We ran TPSS on BaCaSbBr (R-3m, rhombohedral) and found that its calculated smallest direct gap is 2.071 eV.